{"formula": "Ni4Zn", "sg": "I4/m", "xc": "DFT-PBEsol", "net magnetic moment per f.u. [μB]": 1.25}
{"formula": "Sc2Co2Al", "sg": "Immm", "xc": "DFT-r2SCAN", "remark": "the magnetic order is undecided", "net magnetic moment per f.u. [μB]": 0.00}
{"formula": "β-MnSe", "xc": "r²SCAN+rVV10", "net magnetic moment per f.u. [μB]": 0.00}
{"formula": "Rb2MoO4", "sg": "Fd-3m", "xc": "r²SCAN+rVV10", "net magnetic moment per f.u. [μB]": 0.00}
{"formula": "Ba2LuO4", "sg": "I4/mmm", "xc": "DFT-r2SCAN", "net magnetic moment per f.u. [μB]": 1.00}
{"formula": "Zr3Co8Ni", "sg": "R3m", "xc": "DFT-r2SCAN", "net magnetic moment per f.u. [μB]": 10.23}
{"formula": "Mg(SCN)2", "sg": "C2/m", "xc": "DFT (LDA)", "net magnetic moment per f.u. [μB]": 0.00}
{"formula": "KFeHf2O6", "sg": "Amm2", "xc": "LAK", "remark": "not the ground state", "net magnetic moment per f.u. [μB]": 5.0}
{"formula": "Ti3PtN", "sg": "Pm-3m", "xc": "DFT-r2SCAN", "net magnetic moment per f.u. [μB]": 0.00}
{"formula": "Ba2CuAu", "sg": "Amm2", "xc": "DFT-PBE", "net magnetic moment per f.u. [μB]": 0.00}
{"formula": "Cr2PoO6", "sg": "C2/c", "xc": "r²SCAN+rVV10", "net magnetic moment per f.u. [μB]": 0.00}
{"formula": "Fe5Ni7", "sg": "C2/m", "xc": "DFT-r2SCAN", "net magnetic moment per f.u. [μB]": 19.15}
{"formula": "FeCoNiZnN", "sg": "Pmmm", "xc": "DFT-PBEsol", "remark": "another spin order may be lower", "net magnetic moment per f.u. [μB]": 2.70}
{"formula": "Th2AgAuIn2", "sg": "P63mc", "xc": "DFT-r2SCAN", "net magnetic moment per f.u. [μB]": 0.00}
{"formula": "KN3H", "sg": "P1", "xc": "DFT-HSE06", "net magnetic moment per f.u. [μB]": 0.00}
{"formula": "NaTlCu12Al16Th2O48", "sg": "F23", "xc": "DFT-r2SCAN", "net magnetic moment per f.u. [μB]": 0.00}
{"formula": "orthorhombic Bi2Se3", "sg": "Pnma", "xc": "r²SCAN+D4", "net magnetic moment per f.u. [μB]": 0.00}
{"formula": "BaLaV2O6", "sg": "P42/mmc", "xc": "r²SCAN+U", "net magnetic moment per f.u. [μB]": 0.00}
{"formula": "Cu3Au-type HfRh3", "xc": "optB86b-vdW", "net magnetic moment per f.u. [μB]": 0.00}
{"formula": "Cu3Mn2In3Te8", "sg": "C2", "xc": "DFT-r2SCAN", "net magnetic moment per f.u. [μB]": 0.00}
{"formula": "FeAs2O4", "sg": "P42/mbc", "xc": "r²SCAN+U", "net magnetic moment per f.u. [μB]": 0.00}
{"formula": "AgAlSiTe4", "sg": "I-4", "xc": "r²SCAN+rVV10", "net magnetic moment per f.u. [μB]": 0.00}
{"formula": "Cr2Co5Ni", "sg": "I4/mmm", "xc": "AM05", "remark": "another spin order may be lower", "net magnetic moment per f.u. [μB]": 3.39}
{"formula": "Cs2RbTaS4", "sg": "Pnma", "xc": "DFT-HSE06", "net magnetic moment per f.u. [μB]": 0.00}
{"formula": "SrPbF6", "sg": "R-3", "xc": "DFT-PBEsol", "net magnetic moment per f.u. [μB]": 0.00}
{"formula": "cubic perovskite SrRuO3", "xc": "DFT-HSE06", "net magnetic moment per f.u. [μB]": 2.0}
{"formula": "ScGa5As", "sg": "I-4m2", "xc": "DFT-r2SCAN", "net magnetic moment per f.u. [μB]": 0.00}
{"formula": "GeO2", "sg": "Cm", "xc": "DFT-r2SCAN", "net magnetic moment per f.u. [μB]": 0.00}
{"formula": "NiTa2O6", "sg": "P42/mnm", "xc": "WC", "remark": "other calculations of this phase find no net moment", "net magnetic moment per f.u. [μB]": 2.00}
{"formula": "V2SiO5", "sg": "Fddd", "xc": "r²SCAN+U", "net magnetic moment per f.u. [μB]": 0.00}
{"formula": "Cd3Zn2TeS4", "sg": "Imm2", "xc": "r²SCAN+rVV10", "net magnetic moment per f.u. [μB]": 0.00}
{"formula": "RbMn4AsSe3", "sg": "Amm2", "xc": "DFT-r2SCAN", "net magnetic moment per f.u. [μB]": 0.00}